crystal & space group & functional & remark & result \\
\hline
AgAsO3 & C2/c & SevenNet-0 (machine-learned potential) & - & conventional cell volume 623.1 Å³; number of atoms in the cell 40 \\
Pd3Cd4 & Immm & MACE-MPA-0 (machine-learned potential) & - & conventional cell volume 253.8 Å³; number of formula units Z 2; volume per atom 18.13 Å³ \\
V6C3O & R3 & r2SCAN & - & conventional cell volume (hexagonal axes, 30 atoms) 304.1 Å³; volume per atom 10.14 Å³ \\
hexagonal Mn5Si3 & P63/mcm & vdW-DF2 & - & conventional cell volume 208.5 Å³; number of atoms in the cell 16 \\
Al4AsS3 & I4/mmm & HSE12 & - & conventional cell volume 274.3 Å³; number of formula units Z 2 \\
TaSnSe4 & P2/m & PBE+D3(BJ) & - & conventional cell volume (6 atoms) 145.2 Å³; volume per atom 24.21 Å³ \\
HfSeS & P3m1 & HSE06+D3 & - & conventional cell volume (Z = 1) 67.41 Å³ \\
TaNbSi2N6 & C2/c & r2SCAN & - & conventional cell volume 463.6 Å³; number of formula units Z 4 \\
Ba9Ca17MgO27 & P3m1 & r2SCAN0 & - & conventional cell volume (Z = 1) 847.8 Å³ \\
Pt5PbP & P4/mmm & SG4 & - & conventional cell volume 112.6 Å³; number of atoms in the cell 7 \\
chalcopyrite AgFeSe2 & I-42d & HSE06 & - & conventional cell volume (16 atoms) 394.4 Å³ \\
In2S3 & R-3 & r2SCAN & - & conventional cell volume (hexagonal axes) 693.0 Å³; number of formula units Z 6 \\
Zr7TiSi8 & Cm & PBEsol & - & conventional cell volume 543.9 Å³; number of formula units Z 2; volume per atom 17.00 Å³ \\
CsCl-type RuGa & - & PBEsol & - & conventional cell volume (2 atoms) 26.84 Å³ \\
DySnO & P4/nmm & r2SCAN & not the ground state & conventional cell volume (6 atoms) 123.4 Å³ \\
ZnAl4As4S & R3m & HSE06 & - & conventional cell volume (hexagonal axes, Z = 3) 672.3 Å³ \\
RbKVSeS2 & C2/m & r2SCAN+rVV10 & - & conventional cell volume 703.7 Å³; number of atoms in the cell 24 \\
HfPt2Se4Te2 & Cm & BEEF-vdW & - & conventional cell volume (Z = 2) 482.2 Å³; volume per atom 26.79 Å³ \\
Tl2S & P-3m1 & MS2 & doubtful: it relaxed to a cell whose proportions differ from the given one's by over 8% & conventional cell volume 87.21 Å³; number of atoms in the cell 3; volume per atom 29.07 Å³ \\
Zn4Mo4O15(O2) & Cm & r2SCAN & - & conventional cell volume 644.0 Å³; number of formula units Z 2; volume per atom 12.88 Å³ \\
Nb3AsP2 & Fdd2 & r2SCAN+SOC & - & conventional cell volume (48 atoms) 792.1 Å³ \\
SrZrI2 & P-3m1 & PBEsol & - & conventional cell volume 114.0 Å³; number of atoms in the cell 4 \\
2H-BaNiO3 & - & r2SCAN & - & conventional cell volume (10 atoms) 132.1 Å³; volume per atom 13.21 Å³ \\
HfZr3SnO10 & R3m & SevenNet-0 (machine-learned potential) & - & conventional cell volume (hexagonal axes, 45 atoms) 510.1 Å³ \\
Co2Ge2Si & P-3m1 & HSE06 & - & conventional cell volume (5 atoms) 63.09 Å³ \\
Rh2TiSn & I4/mmm & RPBE & - & conventional cell volume 129.5 Å³; number of formula units Z 2 \\
Rb2Pt3S4 & Fddd & r2SCAN & - & conventional cell volume 1827 Å³; number of atoms in the cell 72; volume per atom 25.37 Å³ \\
Cu3SbTe4 & P-43m & SOGGA & - & conventional cell volume (Z = 1) 214.7 Å³ \\
Ni2AlZr2N5 & Amm2 & r2SCAN & - & conventional cell volume (20 atoms) 218.0 Å³ \\
Ba4La4Sb3As & Amm2 & HSEsol & - & conventional cell volume 865.1 Å³; number of formula units Z 2 \\
Mg2GdAg & I4/mmm & PBEsol+U & - & conventional cell volume (Z = 2) 171.4 Å³ \\
BaUO4 & I41/a & r2SCAN+rVV10 & - & conventional cell volume 367.4 Å³; number of formula units Z 4 \\